MgBe$_{2}$As$_{2}$ (P$\bar{3}$m1, no. 164) by MACE-MPA-0 (machine-learned potential) -> unit-cell volume (5 atoms) 81.33 Å³